Calculated properties

Mg2Au2Sn (P-3m1); r2SCAN; cell volume V (Z = 1): 105.2 Å³
Ti5Al2CN2 (R-3m); r2SCAN; conventional cell volume (hexagonal axes): 379.5 Å³; number of atoms in the cell: 30
CdHg2Te3 (F222); PET-OMAD-S (machine-learned potential); cell volume: 638.3 Å³; number of formula units Z: 4
HfIn3N4 (Pm-3m); PBE; unit cell volume (Z = 1): 105.2 Å³; volume per atom: 13.15 Å³
RaInO6I (P312); LDA; volume of the unit cell (9 atoms): 145.7 Å³; volume per atom: 16.18 Å³
HfNiSi (I4/mmm); PBEsol; cell volume (Z = 4): 173.3 Å³
Y4GeO8 (Pnma); r2SCAN; cell volume: 702.5 Å³; number of atoms in the cell: 52; volume per atom: 13.51 Å³
Si7C (P-4m2); GFN1-xTB (tight binding); unit cell volume (Z = 1): 150.5 Å³
Ra2BaI6 (I4/mmm); r2SCAN+rVV10; cell volume (Z = 2): 876.6 Å³
BaCaCdBr6 (P-31c); r2SCAN+rVV10; unit cell volume: 627.1 Å³; number of atoms in the cell: 18
K2Mg(CO3)2 (R-3m); AM05; conventional cell volume (hexagonal axes): 407.6 Å³; number of atoms in the cell: 33
WNi2 (Immm); LDA; volume of the unit cell (6 atoms): 70.07 Å³
Cu2ZnIn2Se2S3 (Cm); SevenNet-0 (machine-learned potential); volume of the unit cell (20 atoms): 456.8 Å³; volume per atom: 22.84 Å³
marcasite-type RuSb2 (Pnnm); r2SCAN; cell volume V (6 atoms): 129.0 Å³
K4NpPu3O12 (C2/m); r2SCAN+U; unit cell volume: 625.6 Å³; number of atoms in the cell: 40
Ca2AuGa (P21/m); r2SCAN; cell volume: 207.6 Å³; number of atoms in the cell: 8
LuMgSn2 (P4/nmm); WC; cell volume: 189.9 Å³; number of atoms in the cell: 8
InGaSe3 (Cc); r2SCAN; volume of the conventional unit cell (20 atoms): 554.8 Å³
Sc4InBiN2 (P-6m2); r2SCAN; cell volume (Z = 1): 139.5 Å³
cadmium selenide (CdSe) (P63/mmc); PBEsol; cell volume V (Z = 2): 90.54 Å³
Ba3GaO5 (I4/mcm); r2SCAN; conventional cell volume: 619.2 Å³; number of formula units Z: 4
In2AlGaSbAs3 (Cm); LDA; volume of the unit cell: 419.0 Å³; number of formula units Z: 2; volume per atom: 26.19 Å³
Rb2Sn2O3 (R-3m); PBE; unit cell volume (hexagonal axes, Z = 3): 516.9 Å³
Y2PtGa (Amm2); HSE06; unit cell volume (8 atoms): 183.2 Å³